| compound | symmetry | case | method | remark | result |
|---|---|---|---|---|---|
| Zn3Mg4Ca2 | C2/m | - | r²SCAN | - | Zn–Zn nearest-neighbor distance 2.55 angstrom; nearest-neighbour Mg–Zn distance 2.71 angstrom; Mg–Mg nearest-neighbor distance 2.76 angstrom; nearest-neighbour Ca–Zn distance 3.14 angstrom |
| Ca3MgAsSe2Cl | Immm | - | WC | - | hole eff. mass (directional harmonic avg.) 0.485 m0 |
| Ta2BaO6 | P-31m | calculated at 300 K | r²SCAN | - | lattice thermal conductivity 3.3 W/m·K; κL (isotopically pure) 3.3 W/m·K; lattice thermal conductivity of a polycrystal with 100 nm grains 2.7 W/m·K; phonon thermal diffusivity 1.6 mm²/s; volumetric specific heat at constant volume 2.02 MJ/(m³ K); heat-capacity-weighted anharmonic phonon linewidth as a percentage of frequency 2.9 |
| SrGeSeO6 | P-31c | - | r²SCAN | - | K/G 1.95; P-wave velocity VP 6.44 km/s; transverse elastic wave velocity vt 3.56 km/s; average acoustic velocity 3.96 km/s; Debye temperature θD 507 K; minimum phonon thermal conductivity 1.4 W/m·K |
| Zr3LiSe6 | P-3m1 | - | r2SCAN+rVV10 | - | intraband plasma frequency 2.50 eV; √⟨v_F²⟩ 4.47 ×10⁵ m/s; resistivity–mean free path product (ρλ) 36.0 ×10⁻¹⁶ Ω m²; min. plasma freq. 0.40 eV; ħω_p (max) 3.05 eV; ρλ along the most favorable axis 24.2 ×10⁻¹⁶ Ω m² |
| Pt2BaAs | I4_1/amd | - | r2SCAN+rVV10 | - | ΔHf -0.8 eV atom⁻¹ |
| SrV3O9 | C2221 | - | r2SCAN shifted to the HSE06 gap | - | refractive index along the a axis at 589 nm 2.01; refractive index at 589 nm for light polarized along b 0.62; nc(589 nm) 1.90 |
| SrSn3 | P4mm | - | r²SCAN | - | Bader volume averaged over Sr sites 20.1 Å3; Bader volume averaged over Sn sites 33.4 Å3 |
| Zn5Au2Ir | C2/m | Ir_Zn⁰ (next to 4 Au, 2 Ir and 6 Zn), 32-atom simulation cell | r²SCAN | - | mean outward relaxation of the nearest neighbours around the defect -0.001 angstrom; maximum atomic displacement in the host lattice 0.170 angstrom |
| Ga2InBAs3P | Cm | - | HSE | - | cell volume per atom 21 Å³/atom |
| Zn3AuCu | Cmcm | - | r²SCAN | - | density of states at the Fermi energy 0.23 per eV per atom |
| Ba5Nb2O11 | C2/c | (0 0 1) facet | r²SCAN | may be polar | E_surf 1.1 J/m^2 |
| ZnTa2C | P6_3/mmc | - | r²SCAN | - | density of states at the Fermi energy 0.23 per eV per atom |
| Y15LaO24 | C2 | (0 0 1) facet, top layer YO2, then O, from the bulk band edges | r²SCAN | - | surface ionisation energy 5.1 eV |
| Mg2Zr2Ti | I4/mmm | - | HSE | - | electronic density of states near the Fermi level (within about 0.4 eV) 0.520 states/eV per atom |
| KIn3Cr2O14H6 | R-3m | - | r²SCAN | - | average self-force constant of K 33 N/m; average self-force constant of In 285 N/m; average self-force constant of Cr 1000 N/m; average self-force constant of O 319 N/m; average self-force constant of H 268 N/m |
| Cd3BeTe4 | P-43m | Li on Cd's site, in the growth that favours it most | r2SCAN+rVV10 with HSE06 band edges | - | E_form (EF at midgap) -0.07 eV |
| Zn4ZrSc3 | P4/mmm | - | r²SCAN | - | cell volume per atom 18 Å³/atom |
| MgNiAl4 | Pmma | - | r²SCAN | - | ρλ figure of merit along the worst transport axis 22.3 ×10⁻¹⁶ Ω m² |
| Ga2Mn2Cr3 | R-3m | - | r²SCAN | - | magnetic moment per atom 0.0 μ_B/atom |
| Au(001) deposited on K-terminated KMgF3(001) | - | - | r2SCAN+rVV10 | this method failed a lab check: a work of adhesion's change between two substrates | reversible work per unit area to separate the interface into two free surfaces 0.36 J/m^2; min(W_sep, 2γ_metal) 0.36 J/m^2; contact angle (CA) 138 degrees |
| TiIr3(100) on a CaP(10-10) substrate | - | - | r2SCAN+rVV10 | - | shortest nearest-neighbour distance across the interface 2.30 angstrom; interfacial dipole 1.90 eV |
| MnMgB4 | Pbam | spin polarisation off | HSE | - | calculated energy gap 0.0 eV |
| RuCuSb6 | C2/m | - | r2SCAN+rVV10 | - | nearest-neighbour Ru–Sb distance 2.60 angstrom; nearest-neighbour Cu–Sb distance 2.64 angstrom |
| WTa2Rb2TeO12 | C2/m | - | r²SCAN | - | theoretical density 6.26 g/cm3; E_hull (compound itself excluded from the hull) 3 meV/atom; cohesive energy per atom 5.85 eV atom⁻¹ |
| Sn3PdNi2Sc3 | P-62m | - | r²SCAN | - | real relative permittivity (n² − k²) at 633 nm 7.2; ε2 at 633 nm 26 |
| VCsO3 | Pbcm | electron carriers | r2SCAN + SOC | The electrons are so heavy that they may hop rather than move in bands, which the calculation assumes | maximum PF/τ at 300 K 12 ×10¹⁰ W/(m K² s); maximum PF/τ at 600 K 17 ×10¹⁰ W/(m K² s); maximum PF/τ at 900 K 18 ×10¹⁰ W/(m K² s) |
| Ga on BeTe(001) | - | - | r²SCAN | - | interfacial energy per unit area (γ_int) 0.582 J/m^2 |
| Mn2MgBiO6 | R3 | - | r2SCAN+U | - | net μ_spin (SOC) 6.99 μB per formula unit |
| Dy2Te4SO14 | P-1 | - | r²SCAN | - | shear modulus 28.4 GPa; Young's modulus 72.6 GPa; Poisson's coefficient ν 0.28; theoretical density 5.99 g/cm3; K 51.2 GPa; universal anisotropy index A^U 1.3 |
| AgMg3C4O12 | C2 | - | r²SCAN | - | average Bader charge of Ag 1.05 e; average Bader charge of Mg 1.78 e; average Bader charge of C 2.41 e; average Bader charge of O -1.34 e |
| PbSr2O4 | Pbam | calculated at 600 K | r²SCAN | - | heat-carrier mean free path (median) 24 nm; median group velocity of heat-carrying phonons 2.5 km/s; median phonon lifetime (heat-carrying modes) 8.7 ps |